Calculated properties

r2SCAN+U+rVV10 predicts that K2BaMnBr6 (space group P21/c) has a quadrupole coupling size (Ba) of 7.02 MHz, a highest NQR line (Ba) of 4.02 MHz, a field gradient Vzz (Mn) of -0.71 ×10²¹ V/m², a field gradient's asymmetry (Mn) of 0.95, a quadrupole coupling size (Mn) of 5.69 MHz and a highest NQR line (Mn) of 1.52 MHz.